First-principles data

vdW-DF-cx predicts that Sn2CaSrO6 (I-42m, no. 121) has a unit cell volume of 264.6 Å³, a number of formula units Z of 2 and a volume per atom of 13.23 Å³.